With r2SCAN+rVV10, we obtain for tetragonal Ba<sub>2</sub>IrBiN (P4/mmm, tetragonal) a CIE L* of 71, a CIELAB red-green coordinate a* of 8, a CIELAB b* of 3 and a CIELAB chroma of 9.

Calculations on the (100) surface plane of tetragonal chromium dihydride (I4/mmm, tetragonal) (top layer half a layer of CrH<sub>2</sub>, then CrH<sub>2</sub>) with r2SCAN yield a local magnetic moment of the topmost Cr atoms of 2.84 Bohr magnetons.

Calculations on monoclinic Cu<sub>2</sub>ZnSiS<sub>3</sub>Se (Cm, monoclinic) with PBEsol yield a CBM effective mass of 0.17 m₀.

Calculations on monoclinic CsK(H<sub>6</sub>TeO<sub>6</sub>)(SO<sub>4</sub>) (P2<sub>1</sub>/c, monoclinic) with r2SCAN yield a K/G of 2.43, a longitudinal sound velocity of 3.70 km s⁻¹, a shear sound velocity of 1.91 km s⁻¹, a Debye sound velocity v<sub>D</sub> of 2.14 km s⁻¹, a Debye temperature of 273 K and a lower limit of lattice thermal conductivity of 0.77 W m⁻¹ K⁻¹.

Calculations on BaSrCa2N8 (P2) with TASK yield a near-Fermi-level density of states (DOS, window half-width ≈ 0.4 eV) of 0.462 states/eV per atom.

With r2SCAN, we obtain for orthorhombic CoRhIr (Imm2, orthorhombic) an electric field gradient V<sub>zz</sub> at Co of -1.54 ×10²¹ V/m², a η of the EFG at Co of 0.67, an abs(C<sub>Q</sub>) for Co of 15.6 MHz, a highest nuclear quadrupole resonance frequency of cobalt of 3.18 MHz and an electric field gradient V<sub>zz</sub> at Rh of -0.75 ×10²¹ V/m².

With HSE06, we obtain for monoclinic WVGeSi<sub>3</sub> (Cm, monoclinic) a calculated band gap of 0.00 eV.

Calculations on LaNiBi (F-43m) with PBEsol yield a volume per atom of 24.3 Å^3/atom.

Calculations on P substituting for Se (site 2 of 3) in Ba2GeSe4 (P21/m) (1 in 16) with PBEsol yield a net spin magnetisation per cell of 1 Bohr magnetons and a largest single-site spin moment (m<sub>max</sub>) of 0.233 Bohr magnetons.

Calculations on R-3m SmSI(0001) on R-3m Ba3Nb2O8(01-12), fit 2 with r2SCAN+rVV10 yield an interfacial work of separation of 0.213 J/m^2, a shortest interfacial contact distance of 3.12 angstrom and an interface dipole of -0.0138 eV.

Calculations on CeAl(BO3)2 (R-3) with r2SCAN+U yield a volume per atom of 10.4 Å^3/atom.

With r2SCAN, we obtain for monoclinic Sr<sub>6</sub>Mg<sub>7</sub>H<sub>26</sub> (C2/m, monoclinic) (remark: has imaginary modes) a largest imaginary phonon frequency of -188 1/cm and a maximum phonon wavenumber of 1513 1/cm.